Q: What does HSE06 hybrid DFT give for hydrogen at an interstitial site (H_i) in A-type La2O3 (remark: shallow levels aren't counted)?
A: The highest stable charge state is 1 e and the lowest stable net charge is -1 e.

Task: estimate the HSE06 hybrid DFT result for the complex formed by a boron atom occupying a carbon lattice site and a gallium atom occupying a silicon lattice site (B_C–Ga_Si) in 4H-SiC (space group P63mc) (remark: shallow levels aren't counted).
Answer: highest stable charge state 0 e and lowest stable net charge -2 e